HSE06 run on rhombohedral Li₄SnS₃ in R3̄m finished: calculated smallest direct band-gap energy Eg,dir = 2.42 eV